Simulation summary

[r²SCAN] CuRhAsO6 (space group P-31c), at 300 K: cutoff frequency for 50% of the phonon heat transport = 89 1/cm, cutoff frequency for 90% of the phonon heat transport = 220 1/cm
[r²SCAN] BaGeTeO6 (space group P312, #149), at 600 K: cutoff frequency for 50% of the phonon heat transport = 72 1/cm, cutoff frequency for 90% of the phonon heat transport = 293 1/cm
[r2SCAN+U] CrVO4-type titanium(III) phosphate, at 600 K: cutoff frequency for 50% of the phonon heat transport = 105 1/cm, cutoff frequency for 90% of the phonon heat transport = 260 1/cm
[r2SCAN+rVV10] CsTmSiS4 (space group P2_12_12_1, #19), at 600 K: cutoff frequency for 50% of the phonon heat transport = 42 1/cm, cutoff frequency for 90% of the phonon heat transport = 151 1/cm